1. Na2IrAgH6 (P-3m1, no. 164): r2SCAN + spin-orbit coupling energy separation of the spin-split valence bands 0.00 meV, valence-band spin-splitting coefficient α 0.00 eV Å, spin-splitting energy ΔE (CB) 0.00 meV, conduction band spin splitting parameter αc 0.00 eV Å
2. Cu(CO)(HSO4) (P21/c): r2SCAN + spin-orbit coupling energy separation of the spin-split valence bands 0.00 meV, valence-band spin-splitting coefficient α 0.00 eV Å, spin-splitting energy ΔE (CB) 0.00 meV, conduction band spin splitting parameter αc 0.00 eV Å